Within r2SCAN+rVV10, AgAu2GeTe4 in I-42m, #121 is found to have a Vzz at the Te nucleus of 37.7 ×10²¹ V/m² and an asymmetry parameter η of the Te EFG tensor of 0.42.
MnPd2Zn in I4/mmm, #139 was studied in r²SCAN, where its Vzz at the Mn nucleus equals -1.52 ×10²¹ V/m², its asymmetry parameter η of the Mn EFG tensor equals 0.00, its magnitude of the Mn quadrupole coupling constant equals 12.1 MHz, its Mn NQR frequency ν_NQR (highest line) equals 3.64 MHz, its Vzz at the Pd nucleus equals 4.81 ×10²¹ V/m² and its asymmetry parameter η of the Pd EFG tensor equals 0.00.
Within r²SCAN, BaGaH4I in C2/m, #12 is found to have a Vzz at the Ba nucleus of 1.31 ×10²¹ V/m², an asymmetry parameter η of the Ba EFG tensor of 0.34, a magnitude of the Ba quadrupole coupling constant of 7.45 MHz, a Ba NQR frequency ν_NQR (highest line) of 3.80 MHz, a Vzz at the Ga nucleus of 5.32 ×10²¹ V/m² and an asymmetry parameter η of the Ga EFG tensor of 0.50.
Within r²SCAN, Zr2Fe2Al in Cmmm, #65 is found to have a Vzz at the Zr nucleus of -2.04 ×10²¹ V/m², an asymmetry parameter η of the Zr EFG tensor of 0.80, a magnitude of the Zr quadrupole coupling constant of 8.69 MHz, a Zr NQR frequency ν_NQR (highest line) of 2.37 MHz, a Vzz at the Fe nucleus of 6.28 ×10²¹ V/m² and an asymmetry parameter η of the Fe EFG tensor of 0.99.
Within r²SCAN, SrYGa2 in P4/mmm, #123 is found to have a Vzz at the Ga nucleus of 1.42 ×10²¹ V/m², an asymmetry parameter η of the Ga EFG tensor of 0.00, a magnitude of the Ga quadrupole coupling constant of 5.86 MHz and a Ga NQR frequency ν_NQR (highest line) of 2.93 MHz.
Within r²SCAN, YZrAu2 in Amm2 is found to have a Vzz at the Y nucleus of 3.71 ×10²¹ V/m², an asymmetry parameter η of the Y EFG tensor of 0.02 and an asymmetry parameter η of the Zr EFG tensor of 0.85.
Within r²SCAN, TlBa2NpO6 in C2/m is found to have a Vzz at the Tl nucleus of -9.98 ×10²¹ V/m², an asymmetry parameter η of the Tl EFG tensor of 0.68, a Vzz at the Ba nucleus of -9.83 ×10²¹ V/m², an asymmetry parameter η of the Ba EFG tensor of 0.84, a magnitude of the Ba quadrupole coupling constant of 56.1 MHz and a Ba NQR frequency ν_NQR (highest line) of 31.1 MHz.
Ba2Ag2Al in C2/c, #15 was studied in r²SCAN, where its Vzz at the Al nucleus equals -0.23 ×10²¹ V/m², its asymmetry parameter η of the Al EFG tensor equals 0.16, its magnitude of the Al quadrupole coupling constant equals 0.830 MHz and its Al NQR frequency ν_NQR (highest line) equals 0.248 MHz.
Within r2SCAN+U+rVV10, MoOF in C2/m is found to have a Vzz at the Mo nucleus of 5.73 ×10²¹ V/m², an asymmetry parameter η of the Mo EFG tensor of 0.02, a magnitude of the Mo quadrupole coupling constant of 3.05 MHz, a Mo NQR frequency ν_NQR (highest line) of 0.915 MHz, a Vzz at the O nucleus of -4.73 ×10²¹ V/m² and an asymmetry parameter η of the O EFG tensor of 0.24.
Within r²SCAN, AmZnPO in R-3m is found to have a Vzz at the O nucleus of -0.78 ×10²¹ V/m², an asymmetry parameter η of the O EFG tensor of 0.00, a magnitude of the O quadrupole coupling constant of 0.482 MHz and an O NQR frequency ν_NQR (highest line) of 0.145 MHz.
Fe2Co3Pt2 in C2/m was studied in r²SCAN, where its Vzz at the Fe nucleus equals -0.88 ×10²¹ V/m² and its asymmetry parameter η of the Fe EFG tensor equals 0.44.
Within r2SCAN+rVV10, C32H24N6O2 in P-1, #2 is found to have a Vzz at the O nucleus of 17.0 ×10²¹ V/m², an asymmetry parameter η of the O EFG tensor of 0.68, a magnitude of the O quadrupole coupling constant of 10.5 MHz and an O NQR frequency ν_NQR (highest line) of 2.93 MHz.
Within r²SCAN, BaIr2Si2 in I4/mmm, #139 is found to have a Vzz at the Ba nucleus of -12.1 ×10²¹ V/m², an asymmetry parameter η of the Ba EFG tensor of 0.00, a magnitude of the Ba quadrupole coupling constant of 68.8 MHz, a Ba NQR frequency ν_NQR (highest line) of 34.4 MHz, a Vzz at the Si nucleus of 1.48 ×10²¹ V/m² and an asymmetry parameter η of the Si EFG tensor of 0.00.
LiPa2Pt3 in C2/m was studied in r²SCAN, where its Vzz at the Li nucleus equals 0.17 ×10²¹ V/m², its magnitude of the Li quadrupole coupling constant equals 0.163 MHz and its Li NQR frequency ν_NQR (highest line) equals 0.082 MHz.
SrCo(SeO4)2 in R-3, #148 was studied in r2SCAN+U, where its Vzz at the Sr nucleus equals 1.10 ×10²¹ V/m², its asymmetry parameter η of the Sr EFG tensor equals 0.00, its magnitude of the Sr quadrupole coupling constant equals 8.10 MHz, its Sr NQR frequency ν_NQR (highest line) equals 1.35 MHz, its Vzz at the Co nucleus equals 9.37 ×10²¹ V/m² and its asymmetry parameter η of the Co EFG tensor equals 0.00.
KYZnTe3 in Cmcm, #63 was studied in r2SCAN+rVV10, where its Vzz at the K nucleus equals -0.27 ×10²¹ V/m², its asymmetry parameter η of the K EFG tensor equals 0.08, its magnitude of the K quadrupole coupling constant equals 0.387 MHz, its K NQR frequency ν_NQR (highest line) equals 0.194 MHz, its Vzz at the Y nucleus equals 3.60 ×10²¹ V/m² and its asymmetry parameter η of the Y EFG tensor equals 0.23.
Cs2Cu3CrF12 in R-3m, #166 was studied in r2SCAN+U, where its Vzz at the Cs nucleus equals -0.39 ×10²¹ V/m², its asymmetry parameter η of the Cs EFG tensor equals 0.39, its magnitude of the Cs quadrupole coupling constant equals 0.032 MHz, its Cs NQR frequency ν_NQR (highest line) equals 0.007 MHz, its Vzz at the Cu nucleus equals -21.9 ×10²¹ V/m² and its asymmetry parameter η of the Cu EFG tensor equals 0.02.
CaRu2Al2B in P4/mmm, #123 was studied in r²SCAN, where its Vzz at the B nucleus equals 1.80 ×10²¹ V/m², its asymmetry parameter η of the B EFG tensor equals 0.00, its magnitude of the B quadrupole coupling constant equals 1.76 MHz and its B NQR frequency ν_NQR (highest line) equals 0.882 MHz.
Cs2PaI6 in Fm-3m, #225 was studied in r2SCAN+rVV10, where its Vzz at the Cs nucleus equals 0.00 ×10²¹ V/m², its Vzz at the Pa nucleus equals 0.00 ×10²¹ V/m², its Vzz at the I nucleus equals 6.18 ×10²¹ V/m², its asymmetry parameter η of the I EFG tensor equals 0.00, its magnitude of the I quadrupole coupling constant equals 103 MHz and its I NQR frequency ν_NQR (highest line) equals 30.9 MHz.
Within r2SCAN+U, TlRa2Cu2CmO7 in Pmm2, #25 is found to have a Vzz at the Tl nucleus of -40.2 ×10²¹ V/m², an asymmetry parameter η of the Tl EFG tensor of 0.88, a Vzz at the Ra nucleus of -11.6 ×10²¹ V/m², an asymmetry parameter η of the Ra EFG tensor of 0.28, a Vzz at the Cu nucleus of -6.81 ×10²¹ V/m² and an asymmetry parameter η of the Cu EFG tensor of 0.06.
V3FeRu2 in Cmmm, #65 was studied in r²SCAN, where its Vzz at the Fe nucleus equals -0.77 ×10²¹ V/m² and its asymmetry parameter η of the Fe EFG tensor equals 0.28.
Within r²SCAN, Ba2AgIn in P4/mmm, #123 is found to have a Vzz at the Ba nucleus of -1.86 ×10²¹ V/m², an asymmetry parameter η of the Ba EFG tensor of 0.00, a magnitude of the Ba quadrupole coupling constant of 10.6 MHz, a Ba NQR frequency ν_NQR (highest line) of 5.30 MHz, a Vzz at the Ag nucleus of -1.63 ×10²¹ V/m² and an asymmetry parameter η of the Ag EFG tensor of 0.00.
Sc2Rh4Pd2B in I4/mmm, #139 was studied in r²SCAN, where its Vzz at the Sc nucleus equals -0.54 ×10²¹ V/m², its asymmetry parameter η of the Sc EFG tensor equals 0.00, its magnitude of the Sc quadrupole coupling constant equals 2.90 MHz, its Sc NQR frequency ν_NQR (highest line) equals 0.621 MHz, its Vzz at the Rh nucleus equals -3.97 ×10²¹ V/m² and its asymmetry parameter η of the Rh EFG tensor equals 0.38.
Ca2FeTeO6 in P-1 was studied in r2SCAN+U, where its Vzz at the Te nucleus equals 5.52 ×10²¹ V/m² and its asymmetry parameter η of the Te EFG tensor equals 0.28.
Within r²SCAN, Ta2MnCo9 in P4/mmm, #123 is found to have a Vzz at the Ta nucleus of -2.10 ×10²¹ V/m², an asymmetry parameter η of the Ta EFG tensor of 0.00, a magnitude of the Ta quadrupole coupling constant of 161 MHz, a Ta NQR frequency ν_NQR (highest line) of 34.5 MHz, a Vzz at the Mn nucleus of 0.67 ×10²¹ V/m² and an asymmetry parameter η of the Mn EFG tensor of 0.00.
Sr2Ag4InSn3 in P-4m2, #115 was studied in r²SCAN, where its Vzz at the Sr nucleus equals 2.22 ×10²¹ V/m², its asymmetry parameter η of the Sr EFG tensor equals 0.35, its magnitude of the Sr quadrupole coupling constant equals 16.4 MHz, its Sr NQR frequency ν_NQR (highest line) equals 2.70 MHz, its Vzz at the In nucleus equals -7.36 ×10²¹ V/m² and its asymmetry parameter η of the In EFG tensor equals 0.00.
NbTeSe in P3m1 was studied in r2SCAN+rVV10, where its Vzz at the Nb nucleus equals -6.86 ×10²¹ V/m², its asymmetry parameter η of the Nb EFG tensor equals 0.00, its magnitude of the Nb quadrupole coupling constant equals 53.1 MHz, its Nb NQR frequency ν_NQR (highest line) equals 8.85 MHz, its Vzz at the Te nucleus equals -16.8 ×10²¹ V/m² and its asymmetry parameter η of the Te EFG tensor equals 0.00.
Tl2AuF8 in C2/m, #12 was studied in r²SCAN, where its Vzz at the Tl nucleus equals 18.8 ×10²¹ V/m² and its asymmetry parameter η of the Tl EFG tensor equals 0.63.
K3NiBrF6 in P4/mbm was studied in r2SCAN+U, where its Vzz at the Ni nucleus equals -1.11 ×10²¹ V/m², its asymmetry parameter η of the Ni EFG tensor equals 0.69, its magnitude of the Ni quadrupole coupling constant equals 4.35 MHz, its Ni NQR frequency ν_NQR (highest line) equals 2.34 MHz, its Vzz at the Br nucleus equals -1.21 ×10²¹ V/m² and its asymmetry parameter η of the Br EFG tensor equals 0.00.
Within r²SCAN, Zr3Rh2Cu in P4/mmm, #123 is found to have a Vzz at the Rh nucleus of -2.60 ×10²¹ V/m², an asymmetry parameter η of the Rh EFG tensor of 0.00, a Vzz at the Cu nucleus of 1.87 ×10²¹ V/m², an asymmetry parameter η of the Cu EFG tensor of 0.00, a magnitude of the Cu quadrupole coupling constant of 9.95 MHz and a Cu NQR frequency ν_NQR (highest line) of 4.97 MHz.
Within r2SCAN+U, Ca2MnVO7 in Cm, #8 is found to have a Vzz at the Ca nucleus of 2.47 ×10²¹ V/m², an asymmetry parameter η of the Ca EFG tensor of 0.68, a magnitude of the Ca quadrupole coupling constant of 2.43 MHz, a Ca NQR frequency ν_NQR (highest line) of 0.496 MHz, a Vzz at the Mn nucleus of 1.70 ×10²¹ V/m² and an asymmetry parameter η of the Mn EFG tensor of 0.88.
AgMnCl3 in R-3, #148 was studied in r2SCAN+U, where its Vzz at the Cl nucleus equals -6.21 ×10²¹ V/m², its asymmetry parameter η of the Cl EFG tensor equals 0.35, its magnitude of the Cl quadrupole coupling constant equals 12.3 MHz and its Cl NQR frequency ν_NQR (highest line) equals 6.26 MHz.